Crystal; Space group; Method; ν_H; Polycrystalline longitudinal elastic wave velocity v_l [km s⁻¹]; Speed of sound (shear waves, polycrystal) [km s⁻¹]; Debye temperature from elastic constants [K]; lab value
rock-salt CsBr; Fm-3m; DFT-PBEsol; 0.303; 2.315; 1.232; 113.8; "CsBr (CsCl structure, Pm-3m): Debye temperature = 136.5 K (300 K, from elastic constants, Hill average of single-crystal constants); CsBr (CsCl type, Pm-3m): longitudinal speed of sound = 2.491 km/s (single crystal, 286 K, Hill average of single-crystal constants, ultrasonic pulse), transverse speed of sound = 1.413 km/s (single crystal, 286 K, Hill average of single-crystal constants, ultrasonic pulse); CsBr (cubic, Pm-3m): Poisson's ratio = 0.26 (293 K, polycrystal average from single-crystal data)"